| Compound | Space group | Theory | Result |
|---|---|---|---|
| Zr4NiGa3 | Pmm2 | r2SCAN | energy above hull 61 meV/atom; cohesive energy 5.09 eV/atom; states at Fermi level 0.76 per eV per atom; unenhanced Sommerfeld coefficient 14.40 mJ/(mol K²); density 7.04 g/cm³ |
| BaAu3Sb | Cmcm | r2SCAN+rVV10 | energy above hull 43 meV/atom; cohesive energy 3.89 eV/atom; states at Fermi level 0.29 per eV per atom; unenhanced Sommerfeld coefficient 3.45 mJ/(mol K²); density 11.26 g/cm³; formation energy with spin-orbit coupling -0.589 eV/atom |
| HfAuZn4 | P6/mmm | r2SCAN | energy above hull 28 meV/atom; cohesive energy 2.85 eV/atom; states at Fermi level 0.35 per eV per atom; unenhanced Sommerfeld coefficient 4.92 mJ/(mol K²); density 11.19 g/cm³; formation energy with spin-orbit coupling -0.247 eV/atom |
| Ag4BrF3 | Cmmm | r2SCAN | energy above hull 36 meV/atom; cohesive energy 2.88 eV/atom; states at Fermi level 0.017 per eV per atom; unenhanced Sommerfeld coefficient 0.32 mJ/(mol K²); density 7.01 g/cm³ |